DFT results

Compound; Space group; Functional; Remark; Result
MgHgSn2P4; I-4; HSE06 + spin-orbit coupling; -; ni(900 K) 6e+15 per cm³
AlSnMg6; P4/mmm; DFT-PBEsol; doubtful: the k-mesh, or the interpolation on it, may be too coarse; N(E) within ~0.2 eV of EF 0.423 states/eV per atom